Simulation summary

compound	space group	case	theory	remark	result
ScTiP	P4/nmm, no. 129	-	MS-PBEl	-	electronic density of states near the Fermi level (within about 0.2 eV) 0.869 states/eV per atom
V2Al	Cmcm, no. 63	pressure: 3 GPa	r2SCAN+D3(BJ)-ATM	-	electronic density of states near the Fermi level (within about 0.2 eV) 0.798 states/eV per atom
Ti2W7	P-3m1, no. 164	+3.6% uniaxial strain parallel to [1-100]	LDA	-	electronic density of states near the Fermi level (within about 0.2 eV) 0.662 states/eV per atom
TiTa2C	Cmmm, no. 65	-	SG4	-	electronic density of states near the Fermi level (within about 0.2 eV) 0.519 states/eV per atom; Fermi velocity averaged over the Fermi surface 3.235 10⁵ m/s
A15 V3Ir	Pm-3n	+3% shear strain between [110] and [001]	rMGGAC	doubtful: the run may have ended in a false, metastable or unconverged electronic or spin state	electronic density of states near the Fermi level (within about 0.2 eV) 0.619 states/eV per atom
TiMo4	I4/m, no. 87	-	optPBE-vdW	-	electronic density of states near the Fermi level (within about 0.2 eV) 0.627 states/eV per atom
HfPtAg2	I4/mmm, no. 139	lattice fixed to that of HfPtPd2	r2SCAN	-	electronic density of states near the Fermi level (within about 0.2 eV) 0.403 states/eV per atom; Fermi velocity averaged over the Fermi surface 5.061 10⁵ m/s; free-carrier plasma energy averaged over all directions 4.748 eV; ωp (basal plane) 5.355 eV; unscreened plasma frequency along c 3.207 eV; ρ × λ (directional average) 15.08 10⁻¹⁶ Ω m²
MnFe2Co3	P4/mmm	+1.2% biaxial strain in the (110) plane	TM	-	electronic density of states near the Fermi level (within about 0.2 eV) 0.266 states/eV per atom; spin polarization near EF 44.40 %; highest spin moment of any atom 3.250 μB
Sc3MnC3	Cmcm, no. 63	(001)-oriented surface, thickness t = 4.7 Å	HSE06	-	electronic density of states near the Fermi level (within about 0.2 eV) 0.551 states/eV per atom
WC-type WN	-	-	r2SCAN-L	-	electronic density of states near the Fermi level (within about 0.2 eV) 0.537 states/eV per atom; Fermi velocity averaged over the Fermi surface 6.797 10⁵ m/s
SrPd2In	P6_3/mmc, no. 194	(10-10)-oriented surface, thickness t = 7.9 Å	optB88-vdW	doubtful	electronic density of states near the Fermi level (within about 0.2 eV) 0.513 states/eV per atom
CoCu	Pm-3m, no. 221	-	r2SCAN	-	electronic density of states near the Fermi level (within about 0.2 eV) 0.860 states/eV per atom; Fermi velocity averaged over the Fermi surface 3.771 10⁵ m/s; spin polarization near EF -65.42 %; highest spin moment of any atom 1.833 μB
Ti2IrRh	Fm-3m, no. 225	-	r2SCAN	-	electronic density of states near the Fermi level (within about 0.2 eV) 1.257 states/eV per atom; Fermi velocity averaged over the Fermi surface 3.412 10⁵ m/s; free-carrier plasma energy averaged over all directions 5.890 eV; ρ × λ (directional average) 5.914 10⁻¹⁶ Ω m²
PdSn2	Fm-3m, no. 225	+3% uniaxial strain parallel to [001]	MS0	-	electronic density of states near the Fermi level (within about 0.2 eV) 0.354 states/eV per atom; Fermi velocity averaged over the Fermi surface 9.806 10⁵ m/s; longitudinal stress in uniaxial tension (+) or compression (−) 2.345 GPa
PtCu2Al	P4/mmm, no. 123	-	r2SCAN+rVV10	-	electronic density of states near the Fermi level (within about 0.2 eV) 0.369 states/eV per atom; Fermi velocity averaged over the Fermi surface 6.872 10⁵ m/s
VCr2CoRh4	I4/mmm, no. 139	pressure: 6 GPa	r2SCAN	doubtful	electronic density of states near the Fermi level (within about 0.2 eV) 1.026 states/eV per atom; spin polarization near EF 4.26 %; highest spin moment of any atom 2.525 μB
PbP	P-3m1	-	vdW-DF-cx	-	electronic density of states near the Fermi level (within about 0.2 eV) 0.568 states/eV per atom; Fermi velocity averaged over the Fermi surface 7.802 10⁵ m/s
NbW2Mo5	I4/mmm, no. 139	-	WC	-	electronic density of states near the Fermi level (within about 0.2 eV) 0.537 states/eV per atom
V3Mo3Si2	R32	+3.6% shear strain between [1-100] and [0001]	HSE06	-	electronic density of states near the Fermi level (within about 0.2 eV) 0.281 states/eV per atom; strain energy per atom 8.287 meV per atom; shearing stress (τ) 5.441 GPa
Pd3In	Pm-3m, no. 221	-	WC	-	electronic density of states near the Fermi level (within about 0.2 eV) 0.857 states/eV per atom; Fermi velocity averaged over the Fermi surface 3.410 10⁵ m/s
Sc3In5	Cmmm, no. 65	-	PBEsol	-	electronic density of states near the Fermi level (within about 0.2 eV) 0.576 states/eV per atom; G_VRH 39.27 GPa; Hill-averaged Young's modulus 99.48 GPa; Poisson's ratio (Voigt–Reuss–Hill average) 0.267; vL (polycrystal) 4.281 km s⁻¹; speed of sound (shear waves, polycrystal) 2.415 km s⁻¹
ScGe	Cmcm, no. 63	applied [001]–[100] shear of +3%	r2SCAN+SOC	-	electronic density of states near the Fermi level (within about 0.2 eV) 0.472 states/eV per atom; Fermi velocity averaged over the Fermi surface 4.732 10⁵ m/s; strain energy per atom 5.562 meV per atom; shearing stress (τ) 3.127 GPa
Au4MnSe4	I-42m, no. 121	-	PBEsol	-	electronic density of states near the Fermi level (within about 0.2 eV) 0.449 states/eV per atom; spin polarization near EF 39.86 %; G_VRH 12.26 GPa; Hill-averaged Young's modulus 34.66 GPa; elastic constant C11 75.55 GPa; elastic constant C12 54.07 GPa
Sm2ZnIn	P4/mmm, no. 123	-	r2SCAN	-	electronic density of states near the Fermi level (within about 0.2 eV) 2.558 states/eV per atom; Fermi velocity averaged over the Fermi surface 1.112 10⁵ m/s; spin polarization near EF 79.20 %; highest spin moment of any atom 5.728 μB
RuNiPtAl	F-43m	-	PBEsol	-	electronic density of states near the Fermi level (within about 0.2 eV) 1.456 states/eV per atom; Fermi velocity averaged over the Fermi surface 1.613 10⁵ m/s
CoNiCu2	P-6m2	-	r2SCAN	-	electronic density of states near the Fermi level (within about 0.2 eV) 0.601 states/eV per atom; spin polarization near EF -20.96 %; highest spin moment of any atom 1.864 μB
Sc3Pd2GaSn3	P-6	on the lattice of Sc3Pd2Al3Ga	vdW-DF-C09	-	electronic density of states near the Fermi level (within about 0.2 eV) 0.435 states/eV per atom
BaAgCuAs2	I-4m2, no. 119	lattice fixed to that of BaMgCuAs2	OFR2	-	electronic density of states near the Fermi level (within about 0.2 eV) 0.530 states/eV per atom
MoFe2InN	P4/mmm	-	PBEsol	-	electronic density of states near the Fermi level (within about 0.2 eV) 0.573 states/eV per atom; spin polarization near EF -59.59 %; G_VRH 114.6 GPa; Hill-averaged Young's modulus 293.1 GPa; elastic constant C11 355.3 GPa; elastic constant C12 169.8 GPa
AgInGa2	Pmm2, no. 25	lattice fixed to that of AgInSn2	r2SCAN	doubtful	electronic density of states near the Fermi level (within about 0.2 eV) 0.493 states/eV per atom; Fermi velocity averaged over the Fermi surface 7.471 10⁵ m/s
ZrNi6Al	P4/mmm, no. 123	-	LDA	-	electronic density of states near the Fermi level (within about 0.2 eV) 0.756 states/eV per atom
Hf2Sn	I4/mmm, no. 139	+3% isotropic strain within the (001) plane	HSE06	doubtful: the average over energy may be far from the value at the Fermi level itself, and can even change the other way	electronic density of states near the Fermi level (within about 0.2 eV) 0.317 states/eV per atom